DFT results

KLiTe [P4/nmm, #129] by DD-r2SCANH with spin-orbit coupling => calculated electronic band gap 3.97 eV